{"compound": "NiSeCl", "space_group": "Pmmn", "method": "DFT (r2SCAN)", "remark": "The state that began with all its spins parallel has lost its moments, and lies 19 meV per spin above this order in r2SCAN+rVV10, which is far less than parallel spins do in the model. So its spins don't follow the model, and none of these values can be relied on", "θCW [K]": -130}
{"compound": "TlGaGeF6", "space_group": "C2", "method": "DFT (r2SCAN)", "energy above the convex hull [meV per atom]": 115, "atomization energy per atom [eV atom⁻¹]": 3.97, "crystal density [g/cm³]": 4.80, "ΔEf with SOC [eV atom⁻¹]": -2.383}
{"compound": "ScAg3AsPO8", "space_group": "Cm", "method": "DFT (r2SCAN)", "formation enthalpy [eV atom⁻¹]": -1.79}
{"compound": "Sr-Mg-In compound Sr2Mg15In2", "space_group": "R-3m", "method": "DFT (r2SCAN)", "EFG Vzz (Sr) [×10²¹ V/m²]": 0.70, "ηQ(Sr)": 0.00, "Sr quadrupolar coupling magnitude [MHz]": 5.15, "Sr NQR frequency ν_NQR (highest line) [MHz]": 0.858, "EFG Vzz (In) [×10²¹ V/m²]": -2.63, "ηQ(In)": 0.00}